Q: What does r2SCAN give for Y2Ag4Zn3 (space group Fmmm, #69)?
A: The E_hull is 0.0 meV atom⁻¹, the cohesive energy (E_coh) is 3.02 eV per atom, the electronic density of states at the Fermi level N(EF) is 0.50 per eV per atom, the unrenormalized Sommerfeld coefficient γ0 is 10.53 mJ/(mol K²) and the mass density is 8.01 g/cm3.

Q: What does r2SCAN give for Au6AlGe2 (space group C2/m, #12)?
A: The E_hull is 115 meV atom⁻¹, the cohesive energy (E_coh) is 3.55 eV per atom, the electronic density of states at the Fermi level N(EF) is 0.33 per eV per atom, the unrenormalized Sommerfeld coefficient γ0 is 6.93 mJ/(mol K²), the mass density is 13.73 g/cm3 and the ΔHf (incl. SOC) is -0.009 eV per atom.

Task: estimate the r2SCAN result for NiPd4AlAs (space group P4/mmm, #123).
Answer: E_hull 35 meV atom⁻¹, cohesive energy (E_coh) 4.45 eV per atom, electronic density of states at the Fermi level N(EF) 0.17 per eV per atom, unrenormalized Sommerfeld coefficient γ0 2.73 mJ/(mol K²) and mass density 9.46 g/cm3

Q: What does PBEsol+DMFT give for MnAlB (space group C2/m, #12) ((001)-plane biaxial strain: +1.2%)?
A: The Sommerfeld parameter γ is 3.876 mJ/(mol K²).

Task: estimate the a learned potential, harmonic, on a structure that the potential relaxed and DFT didn't result for Sr6Tl2Ga9Al6Ge31 (space group R3, #146) (element: Sr).
Answer: ω_upper/ω_lower of the lowest phonon gap (MLIP, 1 if none) 1.2, ZPE (MLIP) 29.5 meV atom⁻¹, S_vib (298 K, MLIP) 2057 J/(mol K), MLIP-predicted mean strontium phonon frequency 45 1/cm and MLIP-predicted per-axis RMS thermal displacement of Sr atoms at 298 K 0.305 Å

Task: estimate the r2SCAN result for CaO (space group P63/mmc).
Answer: CV at 50 K 3.0 J/(mol K), CV at 100 K 15.8 J/(mol K), CV at 200 K 34.6 J/(mol K), CV at 298 K 41.8 J/(mol K), CV at 600 K 47.6 J/(mol K) and CV at 1000 K 49.0 J/(mol K)
When CaO (Fm-3m) is measured, the heat capacity is 42.8 J/(mol K).

Task: estimate the r2SCAN result for BaAg2AlS4 (space group I222).
Answer: E_hull 15 meV atom⁻¹, cohesive energy (E_coh) 4.01 eV per atom, electronic density of states at the Fermi level N(EF) 0.42 per eV per atom, unrenormalized Sommerfeld coefficient γ0 7.84 mJ/(mol K²) and mass density 4.60 g/cm3

Task: estimate the r2SCAN result for CaScSn6 (space group P4/mmm, #123).
Answer: E_hull 88 meV atom⁻¹, cohesive energy (E_coh) 3.50 eV per atom, electronic density of states at the Fermi level N(EF) 0.40 per eV per atom, unrenormalized Sommerfeld coefficient γ0 7.60 mJ/(mol K²), mass density 6.52 g/cm3 and ΔHf (incl. SOC) -0.292 eV per atom

Q: What does r2SCAN give for non-crystalline Zr50Mo38N12 (remark: a learned potential made the glass; some cells are partly ordered)?
A: The density of states N(EF) is 0.79 per eV per atom and the noninteracting Sommerfeld coefficient is 2.3 ×10⁻⁴ k_B/K per atom.

Task: estimate the r²SCAN+rVV10 result for Sr2Sc3Bi4 (space group P2_1/c, #14).
Answer: E_hull 0.0 meV atom⁻¹, cohesive energy (E_coh) 3.91 eV per atom, electronic density of states at the Fermi level N(EF) 0.45 per eV per atom, unrenormalized Sommerfeld coefficient γ0 9.54 mJ/(mol K²), mass density 7.31 g/cm3 and ΔHf (incl. SOC) -0.917 eV per atom

Task: estimate the PBEsol+DMFT result for Ti2FeAuCo2Al2 (space group P-4m2, #115) ((001)-plane biaxial strain: -1.5%).
Answer: Sommerfeld parameter γ 17.544 mJ/(mol K²)

Q: What does r2SCAN give for La2Ni8P (space group Amm2, #38)?
A: The E_hull is 29 meV atom⁻¹, the cohesive energy (E_coh) is 4.85 eV per atom, the electronic density of states at the Fermi level N(EF) is 0.64 per eV per atom, the unrenormalized Sommerfeld coefficient γ0 is 16.6 mJ/(mol K²) and the mass density is 8.13 g/cm3.

Q: What does r2SCAN give for Ti2IrPt (space group Cmmm, #65)?
A: The E_hull is 40 meV atom⁻¹, the cohesive energy (E_coh) is 6.48 eV per atom, the electronic density of states at the Fermi level N(EF) is 0.70 per eV per atom, the unrenormalized Sommerfeld coefficient γ0 is 6.60 mJ/(mol K²), the mass density is 13.27 g/cm3 and the ΔHf (incl. SOC) is -0.933 eV per atom.

Q: What does r²SCAN+rVV10 give for UOBr3 (uranium oxytribromide) (space group P4_2/mnm, #136)?
A: The CV at 50 K is 58.0 J/(mol K), the CV at 100 K is 88.5 J/(mol K), the CV at 200 K is 110.0 J/(mol K), the CV at 298 K is 117.0 J/(mol K), the CV at 600 K is 122.5 J/(mol K) and the CV at 1000 K is 124.0 J/(mol K).

Task: estimate the r2SCAN result for Au14ZnSn (space group P4/mmm, #123).
Answer: E_hull 35 meV atom⁻¹, cohesive energy (E_coh) 3.31 eV per atom, electronic density of states at the Fermi level N(EF) 0.30 per eV per atom, unrenormalized Sommerfeld coefficient γ0 11.2 mJ/(mol K²), mass density 17.3 g/cm3 and ΔHf (incl. SOC) -0.017 eV per atom

Q: What does r²SCAN, harmonic give for Sr8Ca15ZnSb16 (space group Cm)?
A: The r2SCAN-calculated energy of zero-point motion is 22.4 meV atom⁻¹ and the entropy of lattice vibrations at 298 K at the r2SCAN level is 1672 J/(mol K).